Crystal	Space group	Functional	Remark	Result
anatase-type SnO2	I41/amd	DFT-HSE06	-	volume of the unit cell (Z = 4) 162.4 Å³
K3Ag3Sb2	R-3m	PET-OMat-S+D3(BJ) (machine-learned potential)	-	volume of the unit cell (hexagonal axes, 24 atoms) 711.8 Å³; volume per atom 29.66 Å³
CsCuRhCl6	C2	r²SCAN+rVV10	-	volume of the unit cell 512.3 Å³; number of formula units Z 2
SrYInSnO6	R3	DFT-HSE06	-	volume of the unit cell (hexagonal axes) 422.6 Å³; number of formula units Z 3
Ag2Al2S3Te	C2	PET-OMat-S (machine-learned potential)	-	volume of the unit cell 380.9 Å³; number of atoms in the cell 16
Am3NbO7	P-1	DFT-r2SCAN	-	volume of the unit cell (Z = 2) 312.4 Å³
Zr2SiS2	P4/nmm	DFT-r2SCAN	-	volume of the unit cell 178.4 Å³; number of atoms in the cell 10; volume per atom 17.84 Å³
Y2GeSb	Cmcm	DFT-PBEsol	-	volume of the unit cell 405.8 Å³; number of formula units Z 4
SrGe2As2	P42mc	DFT-r2SCAN	-	volume of the unit cell 507.8 Å³; number of atoms in the cell 20
LiPO3	Pna21	r²SCAN+rVV10	-	volume of the unit cell 269.6 Å³; number of atoms in the cell 20
Ta3NbO10	Pm	MACE-MPA-0 (machine-learned potential)	doubtful: it relaxed to a cell whose proportions differ from the given one's by over 8%	volume of the unit cell 244.5 Å³; number of formula units Z 1
Sb2ClBr5	Amm2	PBE+D3(BJ)	-	volume of the unit cell 547.2 Å³; number of atoms in the cell 16